Computed values

A complex of Na on the Ca site and La on the Ca site in cubic CaF2 was studied in HSE06 (remark: the host may rearrange around La_Ca–Na_Ca(-2); the host may rearrange around La_Ca(-1)), where its pair binding energy (isolated defects minus complex) for (La_Ca–Na_Ca) (q = -2) from La_Ca (q = -1) + Na_Ca (q = -1) equals -0.26 eV. Br1 K2 Na1 O1 in P4/mmm was studied in r2SCAN, where its volume per atom equals 25.0 Å^3/atom. Within r2SCAN+rVV10 with HSE06 band edges, Al on the Zn site in Mg1 Se2 Zn1 in P-4m2 (in the growth that favours it most) (remark: further charges may be stable) is found to have a formation energy ΔEf with the Fermi level at the center of the bandgap of -0.41 eV. Within r2SCAN, a Ni3Si contact on GaAs (110) is found to have an interfacial energy σ of 1.10 J m⁻².